Computed values

- orthorhombic Ba₃MoN₄ (space group No. 61): r2SCAN shifted to the HSE06 gap n_a(589 nm) 2.46, b-axis refractive index at 589 nm 2.49, refractive index n_c at 589 nm 2.53
- orthorhombic Rb₃TiF₈ (space group No. 63): r2SCAN shifted to the HSE06 gap n_a(589 nm) 1.44, b-axis refractive index at 589 nm 1.55, refractive index n_c at 589 nm 1.44
- rhombohedral Ba₃LaInO₆ (space group No. 167): r2SCAN shifted to the HSE06 gap refractive index at 589 nm (E ⊥ c) 2.00, refractive index n_c at 589 nm 2.05
- Ba4HgI5 (space group Immm): r2SCAN+rVV10 shifted to the HSE06 gap n_a(589 nm) 1.66, b-axis refractive index at 589 nm 2.56, refractive index n_c at 589 nm 1.63
- Ag4AuBr5 (space group R3m): r2SCAN+rVV10 shifted to the HSE06 gap refractive index at 589 nm (E ⊥ c) 2.02, refractive index n_c at 589 nm 2.10
- CuTaPS5 (space group P-1): r2SCAN+rVV10 shifted to the HSE06 gap RI at 589 nm (vibration direction 13° from b) 2.68, refractive index at 589 nm for light polarized nearly perpendicular to the ab plane 3.02, refractive index at 589 nm in a direction 4° from the a axis 3.09
- orthorhombic MgNiGeO₄ (space group No. 74): r2SCAN+U shifted to the HSE06 gap n_a(589 nm) 1.86, b-axis refractive index at 589 nm 1.89, refractive index n_c at 589 nm 1.88
- triclinic C₁₂H₆N₄ (space group No. 2): r2SCAN+rVV10 shifted to the HSE06 gap refractive index at 589 nm in a direction 27° from the a axis 1.53, RI at 589 nm (vibration direction 27° from b) 1.90, refractive index (589 nm, 19° from c) 2.64
- tetragonal RbLaSe₄ (space group No. 125): r2SCAN+rVV10 shifted to the HSE06 gap refractive index at 589 nm (E ⊥ c) 2.93, refractive index n_c at 589 nm 2.31
- rhombohedral (CS₂)(S₁₂) (space group No. 166): r2SCAN+rVV10 shifted to the HSE06 gap refractive index at 589 nm (E ⊥ c) 2.32, refractive index n_c at 589 nm 2.45
- triclinic CdZn₂(PO₄)₂ (space group No. 2): r2SCAN shifted to the HSE06 gap refractive index (589 nm, 28° from c) 1.71, RI at 589 nm (vibration direction 16° from b) 1.74, refractive index at 589 nm in a direction 30° from the a axis 1.75
- tetragonal Li₂CeCoO₄ (space group No. 121): r2SCAN+U shifted to the HSE06 gap refractive index at 589 nm (E ⊥ c) 2.47, refractive index n_c at 589 nm 2.46